Simulation summary

* Th7Ru3 (P63mc): r2SCAN reflectance at 450 nm 60 %, reflectance at 550 nm 65 %, reflectance at 633 nm 67 %, reflectance at 650 nm 68 %
* SnVBr4 (P2/m): r²SCAN+U+rVV10 effective electron mass in the c direction 0.75 m₀, electron effective mass me* along the b direction 0.75 m₀, me* (⊥ bc) 10 m₀
* ZrTi2GaC (P4/mmm): r2SCAN Vzz(C) 0.54 ×10²¹ V/m², carbon electric field gradient (EFG) asymmetry parameter 0.00
* K2Np3TiO12 (R-3m): r2SCAN cell volume per atom 17 Å3/atom
* Mg2(BO3)F (Pnma), O on F's site: r²SCAN with HSE06 band edges (remark: further charges may be stable) no-phonon line energy for electron trapping by the defect in charge state 0 4.38 eV, relaxation energy E_rel (electron capture, initial charge 0) 1.65 eV, mean phonon energy ħω for electron capture at q = 0 67 meV, lower-bound Huang-Rhys factor for capture of an electron by the defect with charge 0 24.5, classical NMP barrier (e⁻ capture, initial charge state 0) 1.12 eV, luminescence band maximum for radiative capture of an electron by the defect with charge 0 2.73 eV
* Cs2BaSrF6 (P21/c): r2SCAN me* (DOS) 0.48 m₀, effective density of states at the conduction band edge at 300 K 8.4e+18 cm^-3, gap to the next-higher conduction band 1.24 eV, effective mass of holes 3.7 m₀, effective hole mass for density of states calculations 19 m₀, valence-band effective DOS at 300 K 2e+21 cm^-3
* La8MgAl7O24 (Pm-3m): r2SCAN interband ε2 at 3 eV 0.01, interband ε2 at 5 eV 0.84
* Ba3NiO4 (R-3): r²SCAN+U magnetic moment per atom 0.0 μB per atom
* YSc2Hf3N6 (C2/m), +2% biaxial strain in the (010) plane: PBEsol calculated band gap Eg 0.0 eV
* Mg4VO5 (R-3m), temperature: 300: r²SCAN+U (remark: without scattering by spins) lattice thermal conductivity along the most conductive direction at 300 K (BTE, r2SCAN+U) 31.24 W/m·K, r2SCAN+U BTE mean phonon thermal conductivity at 300 K neglecting phonon-isotope scattering 29.87 W/m·K, κph,a (300 K, r2SCAN+U BTE) 31.24 W/m·K, b-axis κL at 300 K from the phonon BTE with r2SCAN+U 31.24 W/m·K, r²SCAN+U Boltzmann transport lattice thermal conductivity κ_lat along [001] at 300 K 19.59 W/m·K
* Ni3(BO3)2 (Pnnm): r²SCAN+U enthalpy of formation -1.9 eV per atom
* Sc2ZrRu3 (P4/mmm): r2SCAN mean imaginary dielectric constant ε₂ due to interband transitions at wavelengths of 800 to 2500 nm 12
* NdGaGe2O7 (P21/c): r²SCAN shifted to the HSE06 gap (remark: 4f levels left out) threshold energy for direct absorption of 1 per micrometer 5.24 eV, calculated absorption onset relative to the band gap 0.27 eV, threshold energy for direct absorption of 10 per micrometer 6.10 eV, direct contribution to the absorption coefficient at 589 nm 0.00 per μm, photovoltaic efficiency limit of a 0.5 μm film from direct optical transitions 0.0 %
* BaIrIn (C2/m): r2SCAN Vzz(Ba) -10.2 ×10²¹ V/m², barium electric field gradient (EFG) asymmetry parameter 0.21, magnitude of e²qQ/h at the Ba site 58.0 MHz, highest NQR transition frequency for Ba 29.2 MHz, Vzz(In) 17.0 ×10²¹ V/m², indium electric field gradient (EFG) asymmetry parameter 0.04
* amorphous In79Zn21 oxide: r²SCAN+rVV10 (remark: a learned potential made the glass) mass density ρm 6.768 g/cc, Young's modulus of elasticity 117.357 GPa, average coordination number of the cations 5.391, avg. bond length 2.140 angstrom, formation energy per atom (E_form) -1.744 eV per atom
* Ba3GeO (I4/mcm): r²SCAN+rVV10 mh* (ab plane) 0.51 m₀, c-axis hole effective mass 0.12 m₀